Simulation summary

When TlTeS [P21/c, no. 14] (carriers: holes) is calculated with HSE06 with spin-orbit coupling where it matters, averaged at 300 K, over all directions, the HSE06 mean hole effective mass m_h* is 0.34 m0.
We ran HSE06 with spin-orbit coupling where it matters, averaged at 300 K, over all directions on B3 zinc oxide and found that its HSE06 mean hole effective mass m_h* is 1.58 m0. When ZnO (P63mc) is measured, the hole mass is 0.59 m_e (overall value).